First-principles data

1. SrAg2(CO3)2 (P-3, no. 147): HSE06 calculated band gap 4.0 eV
2. TbNi2In (Pmma): r²SCAN (remark: 4f levels left out) calculated band gap 0.0 eV